Calculated properties

Q: What does r²SCAN shifted to the HSE06 gap give for ZnCa$_{2}$AsN (#11)?
A: The refractive index at long wavelengths is 2.77, the electronic permittivity is 7.69, the refractive index at 589 nm is 3.19, the birefringence at long wavelengths is 0.302, the birefringence at 589 nm is 0.474 and the onset of direct absorption at 1 per μm is 1.87 eV.

Task: estimate the r²SCAN with HSE06 band edges result for an Al$_{\mathrm{Zn}}$ center in melilite-type distrontium zinc disilicate.
Answer: transition level above valence band (+1/-1) 5.59 eV and transition level below conduction band (+1/-1) 0.22 eV

Task: estimate the r2SCAN result for Ca3PtAg2 (Cmmm).
Answer: absorption of a small sphere in water (400 to 700 nm) 39 μm²/μm³ and absorption of a small sphere in water (700 to 1350 nm) 6.6 μm²/μm³

Task: estimate the r²SCAN+rVV10 shifted to the HSE06 gap result for Rb4Cd3Cl10 (I4/mmm).
Answer: onset of direct absorption at 1 per μm 4.35 eV, calculated onset above band gap 0.77 eV, onset of direct absorption at 10 per μm 5.63 eV, direct absorption at 589 nm 0.00 per μm and efficiency of an ideal solar cell 0.5 μm thick by direct absorption 0.0 %

Task: estimate the r2SCAN result for WScAcO$_{6}$ (#163).
Answer: r2SCAN gap without the coupling 3.79 eV

Q: What does r2SCAN give for Np$_{2}$LiRbS$_{4}$ (#63)?
A: The mean Bader basin volume (Rb) is 27.5 Å³, the mean Bader basin volume (Li) is 3.4 Å³, the mean Bader basin volume (Np) is 21.7 Å³ and the mean Bader basin volume (S) is 32.8 Å³.

Task: estimate the r2SCAN result for Zn$_{4}$Pt$_{3}$MgCa$_{2}$ (#115).
Answer: colour CIELAB (L*) 85, colour CIELAB (a*) -2, colour CIELAB (b*) 8 and colour CIELAB (C*) 8

Task: estimate the r²SCAN with HSE06 band edges result for a Be$_{\mathrm{B}}$ center in AgBS$_{2}$ (#161) (in the growth that favours it most) (remark: further charges may be stable).
Answer: formation energy with Fermi level in mid gap 0.66 eV

Task: estimate the r2SCAN result for chalcopyrite CuGaSe2 (I-42d) (+0.75% biaxial strain in the (110) plane).
Answer: lowest optical phonon at the zone centre (negative if imaginary) 65.95 cm⁻¹

Task: estimate the r2SCAN result for Pb7Br2F12 (P-6).
Answer: hole mass (in the ab plane) 28 m_e and hole mass (along c) 2.4 m_e

Task: estimate the r2SCAN result for Mo$_{6}$W$_{3}$Nb$_{2}$ (#12).
Answer: resistivity times mean free path along worst axis 10.5 ×10⁻¹⁶ Ω m²

Task: estimate the PET-MAD, harmonic, on a structure that the potential relaxed and DFT didn't result for GaSi$_{5}$ (#164).
Answer: lowest optical phonon at Γ (negative if imaginary) by a learned potential 11 cm⁻¹, highest phonon at Γ without the LO shift by a learned potential 510 cm⁻¹, lowest phonon among the waves that double the cell (negative if imaginary) by a learned potential 6 cm⁻¹, most imaginary phonon (negative, or 0 if there is none) by a learned potential 0 cm⁻¹, top of the phonon spectrum by a learned potential 510 cm⁻¹ and mean phonon frequency by a learned potential 296 cm⁻¹

Q: What does r²SCAN+rVV10 give for K4InCl5 (C2/m)?
A: The elastic constant (C11) is 29.8 GPa, the elastic constant (C12) is 20.8 GPa, the elastic constant (C13) is 14.6 GPa, the elastic constant (C22) is 33.4 GPa, the elastic constant (C23) is 9.6 GPa and the elastic constant (C33) is 40.7 GPa.

Task: estimate the r²SCAN with HSE06 band edges result for a Ge$_{\mathrm{i}}$ center in Ca$_{4}$GeP$_{4}$ (#137) (in the growth that favours it most) (remark: further charges may be stable).
Answer: formation energy with Fermi level at valence band top (charge +4) 0.15 eV, formation energy with Fermi level at valence band top (charge +3) 0.47 eV, formation energy with Fermi level at valence band top (charge +2) 1.04 eV, formation energy with Fermi level at valence band top (charge +1) 1.74 eV and formation energy with Fermi level at valence band top (charge 0) 2.52 eV

Q: What does r²SCAN+rVV10 give for the TaSe$_{2}$/1L MoTe$_{2}$ contact?
A: The unrelaxed work of separation is 0.342 J/m², the spacing is 3.46 Å, the work function of the contact is 5.62 eV and the change of vacuum level on adding the sheet is -0.558 eV.

Q: What does r²SCAN+U give for Cr1 Mn1 O5 Y1 (P2_1/c)?
A: The mean Bader charge (Y) is 2.28 e, the mean Bader charge (Mn) is 1.84 e, the mean Bader charge (Cr) is 2.03 e and the mean Bader charge (O) is -1.23 e.

Task: estimate the HSE06 with spin–orbit coupling result for costibite cobalt sulfoantimonide (#31).
Answer: undoped conductivity over relaxation time (c, 300 K) 1.7e-05 ×10¹⁸ per Ω m s, undoped conductivity over relaxation time (c, 600 K) 0.016 ×10¹⁸ per Ω m s and undoped conductivity over relaxation time (c, 900 K) 0.23 ×10¹⁸ per Ω m s

Q: What does r2SCAN give for Cs$_{2}$AmAs$_{2}$O$_{8}$ (#141)?
A: The field gradient Vzz (Cs) is 20.2 ×10²¹ V/m², the field gradient's asymmetry (Cs) is 0.77, the quadrupole coupling size (Cs) is 1.67 MHz, the highest NQR line (Cs) is 0.336 MHz, the field gradient Vzz (As) is -1.89 ×10²¹ V/m² and the field gradient's asymmetry (As) is 0.98.

Task: estimate the r²SCAN with HSE06 band edges result for a Te$_{\mathrm{Sb}}$ center in CdSbS$_{2}$Cl (#62) (in the growth that favours it most).
Answer: formation energy with Fermi level at valence band top (charge +1) -0.69 eV, formation energy with Fermi level at valence band top (charge 0) 0.88 eV and formation energy with Fermi level at valence band top (charge -1) 2.46 eV

Q: What does r2SCAN give for PtTa$_{6}$Sb (#200)?
A: The unscreened plasma energy of free electrons is 2.67 eV, the lowest plasmon is 21.03 eV, the sunlight absorbed by an opaque piece is 40 %, the daylight through a 10 nm film is 14 % and the mean interband ε2 from 800 to 2500 nm is 41.

Task: estimate the r²SCAN with HSE06's shift result for amorphous aluminum hafnium yttrium oxynitride (Hf/(Al+Hf+Y) = 0.34, Y/(Al+Hf+Y) = 0.32, N/(N+O) = 0.32) (remark: a learned potential made the glass).
Answer: calculated Tauc gap 3.883 eV and refractive index at 633 nm 2.124

Q: What does r2SCAN give for ZnNi$_{5}$Fe$_{2}$ (#139)?
A: The volume is 11.1 Å³/atom.

Q: What does r²SCAN with HSE06 band edges give for a Sn$_{\mathrm{In}}$ center in indium digermanate (#227) (in the growth that favours it most) (remark: further charges may be stable)?
A: The formation energy with Fermi level in mid gap is -0.49 eV.

Task: estimate the r2SCAN result for Ga$_{3}$Zn$_{2}$Nd$_{2}$ (#63).
Answer: density 7.08 g/cm³, energy above competing phases 6 meV/atom and states at Fermi level 0.45 per eV per atom

Task: estimate the r²SCAN+rVV10 result for the tetragonal W$_{5}$Si$_{3}$(100)/4H SiC(10$\bar{1}$0) interface.
Answer: shortest distance across 2.01 Å and interface dipole -0.56 eV

Task: estimate the r2SCAN result for Sc3Zr3MnSb2 (P-62m).
Answer: sizes of spin moments (with spin-orbit coupling, Sc) 0.22 μB, sizes of spin moments (with spin-orbit coupling, Zr) 0.16 μB, sizes of spin moments (with spin-orbit coupling, Mn) 3.27 μB and net spin moment (with spin-orbit coupling) 1.30 μB per formula unit

Measurements on Ni3Pt (Pm-3m) find a saturation moment per atom of 0.415 μB (Cu3Au type, 0 K, ordered state).
Q: What does HSE06 give for L12 Ni$_{3}$Pt?
A: The net magnetic moment is 0.71 μB/atom.

Q: What does r2SCAN give for the (310) facet of antiperovskite NiFe$_{3}$N?
A: The surface energy is 1.84 J/m2.

Q: What does HSE06 with spin–orbit coupling give for positive charge carriers (holes) in Ta$_{2}$MgS$_{4}$ (#44)?
A: The highest power factor over relaxation time (300 K) is 4.1 ×10¹⁰ W/(m K² s), the highest power factor over relaxation time (600 K) is 15 ×10¹⁰ W/(m K² s) and the highest power factor over relaxation time (900 K) is 31 ×10¹⁰ W/(m K² s).

Task: estimate the HSE06 result for the (10$\bar{1}$2) facet of 6H-MoCr$_{2}$Ba$_{3}$O$_{9}$ (top layer Ba (out of BaO$_{2}$), then a half-occupied layer of Ba, 2 O (out of BaO$_{2}$) and Cr, from the bulk band edges).
Answer: surface electron affinity 1.81 eV

Task: estimate the r2SCAN result for the (001) facet of Ga$_{7}$AuSr$_{2}$ (#99) (top layer Ga, then 2 Ga and Au and, on the other side, top layer Sr, then Ga).
Answer: mean surface energy 1.01 J/m² and mean tensile surface stress averaged over directions 0.1 N/m

Task: estimate the r²SCAN+rVV10 result for Ag$_{2}$Sr$_{5}$N (#69) (remark: elastically unstable).
Answer: density 4.08 g/cm³